Simulation summary

## VO2 (Pmc21)
MACE-MPA-0 (machine-learned potential) results
remark: not the ground state
unit cell volume (Z = 4): 137.1 Å³

## lanthanum silver oxide (LaAgO) (P4/nmm)
mBEEF results
unit cell volume: 129.1 Å³
number of atoms in the cell: 6
volume per atom: 21.52 Å³

## CuZn6Al2 intermetallic (C2/m)
r2SCAN results
unit cell volume: 274.0 Å³
number of atoms in the cell: 18
volume per atom: 15.22 Å³

## iron silver boride (Fe2Ag3B) (P2_1/m)
r2SCAN results
unit cell volume: 161.3 Å³
number of atoms in the cell: 12

## lead titanium tin oxide (PbTi2SnO6) (Fm-3m)
PET-OMat-S (machine-learned potential) results
unit cell volume (40 atoms): 496.8 Å³
volume per atom: 12.42 Å³

## Al6PSb4As (Pm)
r2SCAN results
unit cell volume: 320.5 Å³
number of atoms in the cell: 12
volume per atom: 26.71 Å³

## CdZnNI (R3m)
PET-OMat-S (machine-learned potential) results
unit cell volume (hexagonal axes): 233.9 Å³
number of formula units Z: 3

## ZrIrAuAl intermetallic (F-43m)
PBEsol results
unit cell volume: 267.6 Å³
number of atoms in the cell: 16

## strontium ruthenium selenide (SrRu2Se6) (P-31m)
SOGGA11 results
unit cell volume (Z = 1): 199.8 Å³
volume per atom: 22.20 Å³

## Al3B5N5As3 (P3m1)
PET-OMAD-S (machine-learned potential) results
unit cell volume (Z = 1): 169.7 Å³
volume per atom: 10.60 Å³

## Ti6ON2 (P-31m)
r2SCAN results
unit cell volume: 110.3 Å³
number of atoms in the cell: 9

## sodium thallium zinc phosphide (NaTlZn2P2) (P-3m1)
MS-B86bl results
unit cell volume (Z = 1): 134.6 Å³

## V5Ge (Cmmm)
PBEsol results
unit cell volume (12 atoms): 156.5 Å³
volume per atom: 13.04 Å³

## spinel CdIn2O4 (Fd-3m)
PBEsol results
unit cell volume (56 atoms): 780.9 Å³

## TlGeCl3 (P212121)
r2SCAN+rVV10 results
unit cell volume (20 atoms): 565.8 Å³

## rubidium potassium cobalt oxide (RbK2Co2O4) (F222)
PBE+U results
unit cell volume: 1193 Å³
number of atoms in the cell: 72